Computed values

- Cu2CoF8 (space group P-1): r²SCAN+U+rVV10 m_h* (∥ b) 6.6 m_0, hole mass along an axis tilted 3° from [10−1] 38 m_0
- K4HgBi2 (space group R-3m): r²SCAN+rVV10 in-plane (ab) hole effective mass 2.2 m_0, effective hole mass along the crystallographic c axis 4.2 m_0
- Cs2CuH5 (space group I4mm): DFT-r2SCAN in-plane (ab) hole effective mass 1.4 m_0, effective hole mass along the crystallographic c axis 27 m_0
- Ca(BF4)2 (space group R-3): r²SCAN+rVV10 in-plane (ab) hole effective mass 13 m_0, effective hole mass along the crystallographic c axis 17 m_0
- Cs2TlMo3F12 (space group C2/m): r²SCAN+U m_h* (∥ b) 2.2 m_0, a-axis hole mass m_h,a 4.2 m_0
- RaFeO3 (space group R3m): r²SCAN+U in-plane (ab) hole effective mass 15 m_0, effective hole mass along the crystallographic c axis 41 m_0
- Tl5MnCl8 (space group Cmmm): r²SCAN+U+rVV10 a-axis hole mass m_h,a 0.52 m_0, effective hole mass along the crystallographic c axis 0.60 m_0, m_h* (∥ b) 6.3 m_0
- Na2Cu2TeO6 (space group C2/m): DFT-r2SCAN a-axis hole mass m_h,a 2.2 m_0, m_h* (∥ b) 12 m_0
- KGa2VO6 (space group C2/c): DFT-r2SCAN m_h* (15° from c*) 11 m_0, m_h* (15° from a) 18 m_0
- Ta2CoRhSn2 (space group Pm): DFT-r2SCAN m_h* (∥ b) 0.93 m_0, m_h* (2° from a) 1.3 m_0, m_h* (2° from c*) 5.3 m_0
- NaCdScF6 (space group P42nm): DFT-r2SCAN in-plane (ab) hole effective mass 3.6 m_0
- Rb2Sn(OH)6 (space group R-3): DFT-r2SCAN in-plane (ab) hole effective mass 16 m_0, effective hole mass along the crystallographic c axis 6.0 m_0